Calculations on LaSn2 (I4_1/amd, No. 141) with PBE yield a unit cell volume (Z = 8) of 706.8 Å³. Calculations on In3Al2BN6 (Cm, No. 8) with revTPSS yield a unit cell volume (Z = 2) of 293.2 Å³. Calculations on Rh (elemental rhodium) with GFN1-xTB (tight binding) yield a unit cell volume of 57.00 Å³ and a number of atoms in the cell of 4. With PBEsol, we obtain for La4Zr2SiO12 (R-3) a unit cell volume (hexagonal axes) of 710.2 Å³ and a number of formula units Z of 3. Calculations on Ta2Ge (I4/mcm, No. 140) with LDA yield a unit cell volume of 194.0 Å³ and a number of atoms in the cell of 12. With PBEsol, we obtain for SrTaNO2 (P4mm) a unit cell volume (Z = 1) of 65.93 Å³ and a volume per atom of 13.19 Å³. With HSE06, we obtain for Ag3SnTe3 (R-3, No. 148) a unit cell volume (hexagonal axes, Z = 6) of 1166 Å³. Calculations on Ba2IrAuGe (P4/nmm, No. 129) with PET-MAD-S 1.6 (machine-learned potential) yield a unit cell volume (10 atoms) of 306.9 Å³. With r²SCAN+rVV10, we obtain for TiPtS2Se2 (P-3m1) a unit cell volume of 124.7 Å³ and a number of atoms in the cell of 6. With MACE-MPA-0 (machine-learned potential), we obtain for CdSnGeZnO4 (Pm, No. 6) a unit cell volume of 129.7 Å³, a number of atoms in the cell of 8 and a volume per atom of 16.22 Å³. Calculations on SiC3N4 (Pm, No. 6) with r²SCAN yield a unit cell volume (Z = 1) of 59.69 Å³. With r²SCAN+D3(BJ), we obtain for HfTeHBr (Cm) a unit cell volume (Z = 2) of 166.2 Å³ and a volume per atom of 20.77 Å³. Calculations on Si5O(AsO4)6 (R-3, No. 148) with r²SCAN yield a unit cell volume (hexagonal axes) of 1419 Å³, a number of atoms in the cell of 108 and a volume per atom of 13.14 Å³. Calculations on CaCdH2O2F2 (Pm, No. 6) with PBEsol yield a unit cell volume of 93.19 Å³ and a number of formula units Z of 1. Calculations on La4Os3 (I-43d, No. 220) with PBE yield a unit cell volume of 714.0 Å³ and a number of formula units Z of 4. With r²SCAN, we obtain for PdZr3S6 (R-3, No. 148) a unit cell volume (hexagonal axes, 30 atoms) of 627.3 Å³. With LDA, we obtain for In3GaSe3S (R3m, No. 160) a unit cell volume (hexagonal axes, 24 atoms) of 630.3 Å³. Calculations on half-Heusler TiIrAs (F-43m) with SCAN+rVV10 yield a unit cell volume (12 atoms) of 200.2 Å³. Calculations on Hg4TeSO8 (P2, No. 3) with rev-vdW-DF2 yield a unit cell volume (Z = 1) of 256.5 Å³. With EAM (force field), we obtain for Ta5Cu (Cmmm, No. 65) a unit cell volume of 204.7 Å³, a number of atoms in the cell of 12 and a volume per atom of 17.06 Å³. With PBEsol, we obtain for K2ZnCdO3 (P2_1, No. 4) a unit cell volume of 229.5 Å³ and a number of formula units Z of 2. With r²SCAN+rVV10, we obtain for TiNb2O (P2_1/m, No. 11) a unit cell volume (8 atoms) of 113.3 Å³. Calculations on Y4AlGe4 (C2/m, No. 12) with r²SCAN yield a unit cell volume (Z = 2) of 394.9 Å³. With PBE, we obtain for Cs3Ta2NbO9 (P-3m1, No. 164) a unit cell volume of 213.5 Å³ and a number of atoms in the cell of 15.